First-principles data

zinc mercury sulfide (Zn2HgS3) (I212121, orthorhombic) by r²SCAN => average electron effective mass 0.13 m_e
intermetallic LaIrGa5 (P4/mmm, tetragonal) by HSE06 => mean atomic volume 19 Å^3/atom
intermetallic Sc4Co2Au (R-3m, rhombohedral) by r²SCAN => highest spin moment in any atom-centred sphere 1.08 μB
indium arsenide (InAs), interstitial Co, growth conditions giving the lowest defect formation energy by r2SCAN+rVV10 with HSE06 band edges (remark: further charges may be stable) => defect formation enthalpy with the Fermi energy at midgap 1.52 eV
intermetallic CrFe14Ga (Cmmm, orthorhombic) by r²SCAN => formation energy from the elements 0.0 eV atom⁻¹
intermetallic MnRh2Cd4 (P4/mmm, tetragonal) by MACE-MPA-0 (machine-learned potential) => mean atomic volume 19 Å^3/atom
sodium lithium selenide (NaLiSe) (P4/nmm, tetragonal) by PET-OMat-S (machine-learned potential) => G_VRH 19.96 GPa, E_VRH 48.70 GPa, elastic modulus C11 61.70 GPa, elastic modulus C12 5.77 GPa, elastic modulus C13 18.34 GPa, elastic modulus C33 52.43 GPa
Bi2O2S (Pnnm, orthorhombic), S vacancy defect, growth conditions giving the lowest defect formation energy by r2SCAN with HSE06 band edges (remark: further charges may be stable) => formation energy E_f of the defect with charge +2 for a Fermi level at the top of the valence band -1.98 eV, formation energy E_f of the defect with charge +1 for a Fermi level at the top of the valence band -0.41 eV, formation energy E_f of the defect with charge 0 for a Fermi level at the top of the valence band 1.17 eV